DFT results

r²SCANh run on SrCu16Hg7Ge8S32 [No. 8] finished: unit cell volume (128 atoms) = 2568 Å³
GFN1-xTB (tight binding) run on SnSi3 [P3m1] finished: unit cell volume = 290.3 Å³, number of formula units Z = 3
DFT (PBE) run on SrAu2O2 [No. 141] finished: unit cell volume (Z = 4) = 364.6 Å³
DFT (PBE) run on In2BNAs2 [No. 156] finished: unit cell volume (6 atoms) = 117.7 Å³, volume per atom = 19.62 Å³
r2SCAN meta-GGA run on RhH3 [No. 167] finished: unit cell volume (hexagonal axes, Z = 6) = 163.9 Å³
r2SCAN meta-GGA run on Al2Te5 [I4/m] finished: unit cell volume (14 atoms) = 465.1 Å³
r²SCAN+rVV10 run on AgHgCdInS4 [No. 7] finished: unit cell volume = 396.6 Å³, number of atoms in the cell = 16
DFT (PBEsol) run on Ti2V10Cr3Mo [No. 47] finished: unit cell volume (16 atoms) = 208.9 Å³
PET-OMat-S (machine-learned potential) run on VMoSiC3 [No. 156] finished: unit cell volume (Z = 2) = 139.3 Å³
r2SCAN meta-GGA run on Mg3UN4 [No. 13] finished: unit cell volume (Z = 2) = 185.6 Å³
r2SCAN meta-GGA run on cubic LaFeO3 [Pm-3m] finished: unit cell volume (5 atoms) = 58.96 Å³
r2SCAN meta-GGA run on La2TiRh3As4 [No. 115] finished: unit cell volume = 191.3 Å³, number of atoms in the cell = 10, volume per atom = 19.13 Å³